hexagonal intermetallic Pu2Ga (space group P63/mmc, hexagonal) by r2SCAN meta-GGA -> volume of the conventional unit cell 146.4 Å³, number of formula units Z 2, volume per atom 24.40 Å³
PbC (space group R-3m) by DFT-LDA -> volume of the unit cell (hexagonal axes, Z = 6) 240.6 Å³
hexagonal intermetallic SrAg2Al3 (space group P6/mmm, hexagonal) by PBEsol+D3(BJ) -> conventional cell volume (6 atoms) 114.3 Å³, volume per atom 19.04 Å³
monoclinic CdSn5Se6 (cadmium tin selenide) (space group C2/m, monoclinic) by PET-OMat-S (machine-learned potential) -> cell volume V 654.2 Å³, number of atoms in the cell 24
hexagonal copper(I) antimonide (space group P63/mmc, hexagonal) by PET-OMAD-S (machine-learned potential) -> volume of the conventional unit cell (8 atoms) 114.0 Å³
tetragonal BaFeRhAs2 (barium iron rhodium arsenide) (space group I-4m2, tetragonal) by SevenNet-0 (machine-learned potential) -> volume of the conventional unit cell (10 atoms) 212.7 Å³, volume per atom 21.27 Å³
Ti3SBr4Cl3 (space group P3) by r2SCAN+U+rVV10 -> volume of the conventional unit cell (Z = 1) 276.0 Å³, volume per atom 25.09 Å³
V2MnGa (space group Ama2) by DFT (PBEsol) -> unit cell volume 197.0 Å³, number of atoms in the cell 16
monoclinic AcFeO6PaSr (space group Pc, monoclinic) by r2SCAN+U -> volume of the conventional unit cell (Z = 2) 297.8 Å³
Ti3Co3GeSi2 (space group P-6) by DFT-LDA -> cell volume V 111.8 Å³, number of formula units Z 1
K2PdO2 (space group Immm) by MACE-MPA-0 (machine-learned potential) -> unit cell volume (10 atoms) 181.0 Å³, volume per atom 18.10 Å³
TaSn (space group I4/mmm) by vdW-DF3-opt1 -> volume of the conventional unit cell 177.4 Å³, number of atoms in the cell 8
alpha-strontium monouranate by PBEsol+U -> cell volume (hexagonal axes) 243.8 Å³, number of atoms in the cell 18
tetragonal zirconium oxide (space group P42/nmc, tetragonal) by r2SCAN meta-GGA -> unit-cell volume (6 atoms) 67.81 Å³
B4 zinc(II) oxide by r2SCAN meta-GGA -> cell volume V (Z = 2) 47.51 Å³
cubic intermetallic NiRuGa2 (space group Fm-3m, cubic) by r2SCAN meta-GGA -> conventional cell volume (Z = 4) 204.3 Å³, volume per atom 12.77 Å³
rhombohedral O12Te3Tl2V (space group R-3m, rhombohedral) by r2SCAN meta-GGA -> unit cell volume (hexagonal axes) 765.7 Å³, number of formula units Z 3
monoclinic AlAs2B (space group Cm, monoclinic) by DFT (PBE) -> volume of the conventional unit cell 294.2 Å³, number of formula units Z 4
C15 Fe2Sc by r2SCAN meta-GGA -> volume of the conventional unit cell 347.8 Å³, number of atoms in the cell 24
orthorhombic intermetallic CoAg (space group Pmma, orthorhombic) by MACE-MPA-0 (machine-learned potential) -> unit cell volume 58.35 Å³, number of atoms in the cell 4, volume per atom 14.59 Å³
tetragonal Fe2AlSi (iron aluminum silicide) (space group P4/mmm, tetragonal) by DFT-LDA -> unit cell volume 42.09 Å³, number of formula units Z 1, volume per atom 10.52 Å³
tetragonal Ag2MgS4Si (space group I-4, tetragonal) by r2SCAN meta-GGA -> unit-cell volume 346.1 Å³, number of formula units Z 2
orthorhombic Be2SSe (space group Cmmm, orthorhombic) by TM -> cell volume V 259.2 Å³, number of formula units Z 4
rhombohedral potassium hexafluorovanadate(V) (space group R-3, rhombohedral) by r2SCAN+U -> unit cell volume (hexagonal axes, Z = 3) 334.1 Å³, volume per atom 13.92 Å³
omeiite (OsAs2) (space group Pnnm) by DFT (PBEsol) -> unit-cell volume (6 atoms) 100.8 Å³, volume per atom 16.81 Å³
Pb9Sb8S21 (space group C2/c) by SG4 -> unit cell volume (Z = 4) 3702 Å³
orthorhombic YNiGe2 (yttrium nickel germanide) (space group Amm2, orthorhombic) by r2SCAN meta-GGA -> cell volume 162.1 Å³, number of atoms in the cell 8
tetragonal Al3B2P5 (space group I-4m2, tetragonal) by SCAN -> volume of the conventional unit cell (Z = 2) 331.9 Å³
tetragonal intermetallic NbAu3 (space group P4/nmm, tetragonal) by r2SCAN+SOC -> volume of the conventional unit cell (8 atoms) 141.0 Å³
trigonal RaBa2Se3 (radium barium selenide) (space group P-3m1, trigonal) by r2SCAN meta-GGA -> unit-cell volume (Z = 1) 227.0 Å³
orthorhombic C6H11AuCl2S3 (space group P212121, orthorhombic) by HSE06+D3 -> conventional cell volume (Z = 4) 1158 Å³
Au2PbSb (space group Pmc21) by DFT (PBEsol) -> volume of the conventional unit cell 180.8 Å³, number of formula units Z 2